{"compound": "B1 In1 N2", "space_group": "#115", "method": "GGA-PBEsol", "conventional cell volume [Å³]": 39.64, "number of atoms in the cell": 4}
{"compound": "Au1 Cu1 In4", "space_group": "#123", "method": "SevenNet-l3i5 (machine-learned potential)", "unit-cell volume (Z = 1) [Å³]": 140.7}
{"compound": "Al1 Ga1 Hg1 S4", "space_group": "#82", "method": "DFT-LDA", "cell volume (Z = 2) [Å³]": 298.6}
{"compound": "cotunnite-type MnF₂", "space_group": "#62", "method": "r2SCAN+U", "unit cell volume [Å³]": 129.2, "number of atoms in the cell": 12}